Computed values

- Sn2Pd4Ba3 in C2/m, No. 12, 119Sn Mössbauer resonance: r²SCAN tin isomer shift referenced to SnO2 or CaSnO3 1.89 mm/s, tin quadrupole splitting Δ -0.57 mm/s, Vzz at the Sn nucleus 6.04 ×10²¹ V/m², electric field gradient asymmetry η at the tin nucleus 0.93
- SnIn2AgBa in Imm2, No. 44, 119Sn Mössbauer resonance: r²SCAN tin isomer shift referenced to SnO2 or CaSnO3 1.98 mm/s, tin quadrupole splitting Δ 0.58 mm/s, Vzz at the Sn nucleus -6.55 ×10²¹ V/m², electric field gradient asymmetry η at the tin nucleus 0.63
- SnRh6Sc5 in Immm, No. 71, 119Sn Mössbauer resonance: r²SCAN tin isomer shift referenced to SnO2 or CaSnO3 1.34 mm/s, tin quadrupole splitting Δ -0.14 mm/s, Vzz at the Sn nucleus 1.72 ×10²¹ V/m², electric field gradient asymmetry η at the tin nucleus 0.01
- vacancy-ordered double perovskite SnCs2Cl6 in Fm-3m, No. 225, 119Sn Mössbauer resonance: r2SCAN+rVV10 tin isomer shift referenced to SnO2 or CaSnO3 0.67 mm/s, tin quadrupole splitting Δ 0.00 mm/s
- NiRuZnSn in F-43m, 119Sn Mössbauer spectrum: r²SCAN tin isomer shift referenced to SnO2 or CaSnO3 1.25 mm/s, tin quadrupole splitting Δ 0.00 mm/s
- SnGa3In6 in R32, No. 155, 119Sn Mössbauer resonance: r²SCAN tin isomer shift referenced to SnO2 or CaSnO3 2.51 mm/s, tin quadrupole splitting Δ -0.38 mm/s, Vzz at the Sn nucleus 4.63 ×10²¹ V/m², electric field gradient asymmetry η at the tin nucleus 0.00
- SnAl2FeO6 in P1, No. 1, 119Sn Mössbauer resonance: r²SCAN tin isomer shift referenced to SnO2 or CaSnO3 0.28 mm/s, tin quadrupole splitting Δ -0.51 mm/s, Vzz at the Sn nucleus 6.17 ×10²¹ V/m², electric field gradient asymmetry η at the tin nucleus 0.19
- TlBiSnCl6 in P42nm, 119Sn Mössbauer spectrum: r2SCAN+rVV10 tin isomer shift referenced to SnO2 or CaSnO3 4.29 mm/s, tin quadrupole splitting Δ 0.20 mm/s, Vzz at the Sn nucleus -2.34 ×10²¹ V/m², electric field gradient asymmetry η at the tin nucleus 0.33
- SnPt4Rh4 in I4/mmm, No. 139, 119Sn Mössbauer resonance: r²SCAN tin isomer shift referenced to SnO2 or CaSnO3 1.07 mm/s, tin quadrupole splitting Δ 0.14 mm/s, Vzz at the Sn nucleus -1.65 ×10²¹ V/m², electric field gradient asymmetry η at the tin nucleus 0.00
- SnGd2S5 in Pbam, No. 55, 119Sn Mössbauer resonance: r²SCAN tin isomer shift referenced to SnO2 or CaSnO3 1.22 mm/s, tin quadrupole splitting Δ -0.25 mm/s, Vzz at the Sn nucleus 2.82 ×10²¹ V/m², electric field gradient asymmetry η at the tin nucleus 0.74
- SnCoS in Pmn21, No. 31, 119Sn Mössbauer resonance: r²SCAN tin isomer shift referenced to SnO2 or CaSnO3 2.21 mm/s, tin quadrupole splitting Δ 2.08 mm/s, Vzz at the Sn nucleus -24.0 ×10²¹ V/m², electric field gradient asymmetry η at the tin nucleus 0.52
- SnZn2PtRh4 in P4/mmm, No. 123, 119Sn Mössbauer resonance: r²SCAN tin isomer shift referenced to SnO2 or CaSnO3 1.29 mm/s, tin quadrupole splitting Δ -0.08 mm/s, Vzz at the Sn nucleus 0.96 ×10²¹ V/m², electric field gradient asymmetry η at the tin nucleus 0.00
- Cu2SnV3P6O24 in P1, No. 1, 119Sn Mössbauer resonance: r²SCAN tin isomer shift referenced to SnO2 or CaSnO3 -0.27 mm/s, tin quadrupole splitting Δ -0.06 mm/s, Vzz at the Sn nucleus 0.61 ×10²¹ V/m², electric field gradient asymmetry η at the tin nucleus 0.90